At the optPBE-vdW level, AlSiTe (space group C2/m, no. 12) shows a unit cell volume of 338.5 Å³, a number of atoms in the cell of 12 and a volume per atom of 28.21 Å³. At the r²SCAN level, In2GaP2As (space group P-3m1, no. 164) shows a unit cell volume of 120.6 Å³ and a number of formula units Z of 1.